DFT results

With r²SCAN+rVV10, we obtain for byströmite (magnesium antimonate) a unit-cell volume (18 atoms) of 200.3 Å³.
Calculations on cubic In4Sb3P (P-43m, cubic) with DFT (LDA) yield a unit-cell volume of 249.4 Å³ and a number of formula units Z of 1.
With r²SCANh, we obtain for orthorhombic V2SiO5 (Fddd, orthorhombic) a unit-cell volume (Z = 8) of 711.0 Å³.
Calculations on cubic Ca2AgSn (Fm-3m, cubic) with TPSS yield a unit-cell volume of 426.6 Å³, a number of formula units Z of 4 and a volume per atom of 26.66 Å³.